| Formula | Space group | Functional | Volume of the unit cell [Å³] | Number of formula units Z |
|---|---|---|---|---|
| Au3 C6 N6 Na1 Pd1 | P312, No. 149 | PBEsol | 275.9 | 1 |